First-principles data

r²SCAN predicts that LiCa3RuO6 (R-3c) has an average partial charge on lithium by Bader partitioning of 0.90 e, an average partial charge on calcium by Bader partitioning of 1.58 e, an average partial charge on ruthenium by Bader partitioning of 2.04 e and an average partial charge on oxygen by Bader partitioning of -1.28 e.
r²SCAN gives Ba6Mg7H26 (Immm) a maximum polar-mode LO frequency ωLO of 1380 1/cm.
HSE gives the Sm(Ba) defect in barite (BaSO4) (remark: 4f levels left out) a (-1/+1) transition level above the valence band of 5.08 eV, a (-1/+1) transition level below the conduction band of 3.04 eV, a (-3/-1) transition level above the valence band of 6.04 eV and a (-3/-1) transition level below the conduction band of 2.08 eV.
r2SCAN with HSE06 band edges gives the Vac(O) defect in La6MoO12 (R-3) (Wyckoff position 18f (0.04, 0.18, 0.89)) (remark: further charges may be stable) a zero-phonon transition energy for hole capture by the q = +1 defect of 2.52 eV, a relaxation energy for hole capture in charge state +1 of 0.82 eV, a mean phonon energy ħω for hole capture at q = +1 of 72 meV, a lower limit of the Huang-Rhys parameter for hole capture at q = +1 of 11.4, a classical activation energy for non-radiative capture of a hole by the defect with charge +1 of 0.89 eV and a PL peak position for radiative hole capture by the +1 charge state of 1.70 eV.